First-principles data

We ran RPBE on the (0001) surface of Hf3 Li2 N4 (P6<sub>3</sub>/mmc) (slab: large) and found that its E<sub>ads</sub> of CO (RPBE) is -0.35 eV.